Within DFT (LDA), CaGaAlSe4 [Cmcm, orthorhombic] is found to have a cell volume V (Z = 4) of 702.9 Å³.